* intermetallic ScHfAl in #107: r²SCAN energy above hull 73 meV/atom, cohesive energy 4.95 eV/atom, states at Fermi level 0.69 per eV per atom, unenhanced Sommerfeld coefficient 4.89 mJ/(mol K²), density 6.78 g/cm³, formation energy with spin-orbit coupling -0.290 eV/atom
* MnCo<sub>5</sub>P (manganese cobalt phosphide) in #123: PBEsol+DMFT electronic heat capacity coefficient γ 49.847 mJ/(mol K²)
* Ti<sub>10</sub>Sb<sub>7</sub> (titanium antimonide) in #162: r²SCAN energy above hull 0.0 meV/atom, cohesive energy 4.37 eV/atom, states at Fermi level 0.70 per eV per atom, unenhanced Sommerfeld coefficient 28.2 mJ/(mol K²), density 6.88 g/cm³, formation energy with spin-orbit coupling -0.565 eV/atom
* CsCl-type CaPd: PBEsol mean linear thermal expansion coefficient at 300 K 18.68 10⁻⁶/K, mean Grüneisen parameter at 300 K 1.842, heat capacity at constant pressure at 300 K 50.14 J/(mol K), entropy at 298.15 K 83.12 J/(mol K)
* LiDyO<sub>2</sub> (lithium dysprosium oxide) in #62: r²SCAN isochoric heat capacity (50 K) 11.6 J/(mol K), isochoric heat capacity (100 K) 30.4 J/(mol K), isochoric heat capacity (200 K) 62.4 J/(mol K), isochoric heat capacity (298 K) 78.4 J/(mol K), isochoric heat capacity (600 K) 93.6 J/(mol K), isochoric heat capacity (1000 K) 97.2 J/(mol K)
* intermetallic WRh<sub>2</sub>Ga in #139: PBEsol+DMFT electronic heat capacity coefficient γ 7.260 mJ/(mol K²)
* vanadium diphosphide (VP2) in #140: r²SCAN energy above hull 134 meV/atom, cohesive energy 4.34 eV/atom, states at Fermi level 0.17 per eV per atom, unenhanced Sommerfeld coefficient 1.23 mJ/(mol K²), density 4.51 g/cm³ [experiment: VP2 (C2/m): density 4.557 g/cm³ (X-ray)]
* amorphous Si<sub>0.72</sub>Ca<sub>0.17</sub>Al<sub>0.11</sub>O<sub>0.562</sub>N<sub>0.809</sub>: r²SCAN+rVV10 (remark: a learned potential made the glass) vibrational entropy at 300 K 1.53 k_B per atom, zero-point energy 101 meV/atom
* NbPtSi (niobium platinum silicide) in #186: PBEsol+DMFT electronic heat capacity coefficient γ 6.468 mJ/(mol K²)
* intermetallic Y<sub>5</sub>Co<sub>2</sub>In<sub>2</sub> in #2: r²SCAN energy above hull 124 meV/atom, cohesive energy 4.14 eV/atom, states at Fermi level 0.51 per eV per atom, unenhanced Sommerfeld coefficient 10.89 mJ/(mol K²), density 5.84 g/cm³
* intermetallic CrCo in #62: PBEsol+DMFT electronic heat capacity coefficient γ 6.728 mJ/(mol K²)
* SrY2InO in P4/mmm: r²SCAN energy above hull 101 meV/atom, cohesive energy 4.54 eV/atom, states at Fermi level 0.42 per eV per atom, unenhanced Sommerfeld coefficient 4.95 mJ/(mol K²), density 5.60 g/cm³
* Ba2PdAl3 in P63/mmc: r²SCAN energy above hull 104 meV/atom, cohesive energy 3.57 eV/atom, states at Fermi level 0.56 per eV per atom, unenhanced Sommerfeld coefficient 7.92 mJ/(mol K²), density 5.01 g/cm³
* intermetallic Ti<sub>2</sub>PtPdGa<sub>2</sub> in #187: PBEsol+DMFT electronic heat capacity coefficient γ 11.112 mJ/(mol K²)
* La3Cu4Sn4 in Immm: r²SCAN energy above hull 7 meV/atom, cohesive energy 4.26 eV/atom, states at Fermi level 0.25 per eV per atom, unenhanced Sommerfeld coefficient 6.5 mJ/(mol K²), density 7.55 g/cm³, formation energy with spin-orbit coupling -0.586 eV/atom
* intermetallic CaCu<sub>2</sub>Al<sub>2</sub> in #139: r²SCAN energy above hull 45 meV/atom, cohesive energy 3.70 eV/atom, states at Fermi level 0.48 per eV per atom, unenhanced Sommerfeld coefficient 5.60 mJ/(mol K²), density 4.15 g/cm³
* HfZr12Al3 in P4/mmm: r²SCAN energy above hull 34 meV/atom, cohesive energy 5.54 eV/atom, states at Fermi level 0.97 per eV per atom, unenhanced Sommerfeld coefficient 36.5 mJ/(mol K²), density 6.51 g/cm³, formation energy with spin-orbit coupling -0.205 eV/atom
* CuPb<sub>2</sub>P<sub>3</sub> (copper lead phosphide) in #44: PBEsol lowest optical phonon at the zone centre (negative if imaginary) 47.72 cm⁻¹, mean linear thermal expansion coefficient at 300 K 5.926 10⁻⁶/K, mean Grüneisen parameter at 300 K 0.710, heat capacity at constant pressure at 300 K 139.38 J/(mol K), entropy at 298.15 K 216.24 J/(mol K)
* iridium monoboride (IrB) in #187: a learned potential, harmonic, at constant volume, without any electrons' part, on a structure that the potential relaxed and DFT didn't harmonic heat capacity at 298 K by a learned potential 39.0 J/(mol K)
* ditantalum silicide (Ta2Si) in #140, element: Ta: r²SCAN, harmonic, at constant volume harmonic heat capacity at 298 K by r2SCAN 66.6 J/(mol K)
* intermetallic MgPd<sub>2</sub>Ga<sub>8</sub> in #12: r²SCAN energy above hull 122 meV/atom, cohesive energy 3.14 eV/atom, states at Fermi level 0.33 per eV per atom, unenhanced Sommerfeld coefficient 8.7 mJ/(mol K²), density 6.59 g/cm³
* cesium magnesium ferrocyanide (Cs2MgFe(CN)6) in #225: r²SCAN isochoric heat capacity (50 K) 85 J/(mol K), isochoric heat capacity (100 K) 146 J/(mol K), isochoric heat capacity (200 K) 234 J/(mol K), isochoric heat capacity (298 K) 283 J/(mol K), isochoric heat capacity (600 K) 338 J/(mol K), isochoric heat capacity (1000 K) 365 J/(mol K)
* intermetallic Mo<sub>2</sub>Rh<sub>3</sub>Zn in #123: r²SCAN energy above hull 6 meV/atom, cohesive energy 5.13 eV/atom, states at Fermi level 0.55 per eV per atom, unenhanced Sommerfeld coefficient 7.80 mJ/(mol K²), density 11.09 g/cm³
* ErCr2Si2 in I4/mmm: r²SCAN energy above hull 0.0 meV/atom, states at Fermi level 0.42 per eV per atom, unenhanced Sommerfeld coefficient 5.00 mJ/(mol K²), density 6.55 g/cm³, net moment without 4f moments 0.00 μB per formula unit
* intermetallic NbCoNiAl in #216: PBEsol+DMFT electronic heat capacity coefficient γ 18.424 mJ/(mol K²)
* intermetallic RuPt<sub>3</sub> in #47: PBEsol+DMFT electronic heat capacity coefficient γ 14.816 mJ/(mol K²)
* Sc<sub>2</sub>Ni<sub>2</sub>Si<sub>3</sub> (scandium nickel silicide) in #63: r²SCAN energy above hull 15 meV/atom, cohesive energy 5.31 eV/atom, states at Fermi level 0.43 per eV per atom, unenhanced Sommerfeld coefficient 7.07 mJ/(mol K²), density 4.72 g/cm³
* intermetallic WPt<sub>2</sub>Ni, film, in (100) orientation,, about 10 Å thick ({110} on the underlying tetragonal axes), with Co for the outermost Ni: PBEsol+DMFT electronic heat capacity coefficient γ 11.776 mJ/(mol K²)
* intermetallic TaPd<sub>6</sub>Zn in #123: r²SCAN energy above hull 0.0 meV/atom, cohesive energy 4.74 eV/atom, states at Fermi level 0.35 per eV per atom, unenhanced Sommerfeld coefficient 6.64 mJ/(mol K²), density 12.34 g/cm³, formation energy with spin-orbit coupling -0.484 eV/atom
* intermetallic SrCa<sub>14</sub>Mg in #123: r²SCAN energy above hull 32 meV/atom, cohesive energy 2.02 eV/atom, states at Fermi level 1.11 per eV per atom, unenhanced Sommerfeld coefficient 41.9 mJ/(mol K²), density 1.65 g/cm³
* intermetallic V<sub>5</sub>MoMn<sub>4</sub> in #123: r²SCAN energy above hull 16 meV/atom, cohesive energy 4.38 eV/atom, states at Fermi level 0.43 per eV per atom, unenhanced Sommerfeld coefficient 10.2 mJ/(mol K²), density 7.03 g/cm³
* Pb<sub>2</sub>U<sub>3</sub>Se<sub>8</sub> (lead uranium selenide) in #12: r²SCAN+rVV10 energy above hull 88 meV/atom, cohesive energy 4.70 eV/atom, states at Fermi level 0.39 per eV per atom, unenhanced Sommerfeld coefficient 11.8 mJ/(mol K²), density 7.03 g/cm³, formation energy with spin-orbit coupling -1.142 eV/atom